First-principles data

crystal; symmetry; theory; formation enthalpy [eV per atom]
orthorhombic Fe4YGe2; Pnnm; DFT-r2SCAN; -0.3